First-principles data

We ran PBEsol+DMFT at 600 K on CoMg2O3 [Immm] (double counting: following, kelvin: 600) and found that its magnetic-ion contribution to the states at the poorer edge of the DMFT gap (0 if there is no gap or a wide band sets it) is 81 % and its DMFT average long-lived local moment per Co atom is 2.9 μ_B.

We ran PBEsol+DMFT at 600 K with a fixed double counting on Fe5Pt4Y [Cmmm] (double counting: fixed, kelvin: 600) and found that its magnetic-ion contribution to the states at the poorer edge of the DMFT gap (0 if there is no gap or a wide band sets it) is 0.0 % and its DMFT average long-lived local moment per Fe atom is 2.5 μ_B.

When CoO6Ta2 [P42/mnm] is calculated with PBEsol+DMFT at 600 K, the magnetic-ion contribution to the states at the poorer edge of the DMFT gap (0 if there is no gap or a wide band sets it) is 7 % and the DMFT average long-lived local moment per Co atom is 2.9 μ_B.

When GeNi2Sr [P63/mmc] is calculated with PBEsol+DMFT at 600 K with a fixed double counting, the magnetic-ion contribution to the states at the poorer edge of the DMFT gap (0 if there is no gap or a wide band sets it) is 0.0 %.

When AgNi2O4 [P2/m] (double counting: following, kelvin: 600) is calculated with PBEsol+DMFT at 600 K, the magnetic-ion contribution to the states at the poorer edge of the DMFT gap (0 if there is no gap or a wide band sets it) is 0.0 %.

When CuH2MnNi6 [Fm-3m] (double counting: fixed, kelvin: 600) is calculated with PBEsol+DMFT at 600 K with a fixed double counting, the magnetic-ion contribution to the states at the poorer edge of the DMFT gap (0 if there is no gap or a wide band sets it) is 0.0 %.

We ran PBEsol+DMFT at 600 K with a fixed double counting on CoSiTi [Pnma] (double counting: fixed, kelvin: 600) and found that its magnetic-ion contribution to the states at the poorer edge of the DMFT gap (0 if there is no gap or a wide band sets it) is 0.0 %.

We ran PBEsol+DMFT at 600 K with a fixed double counting on NaNi2Se2 [I4/mmm] (double counting: fixed, kelvin: 600) and found that its magnetic-ion contribution to the states at the poorer edge of the DMFT gap (0 if there is no gap or a wide band sets it) is 0.0 %.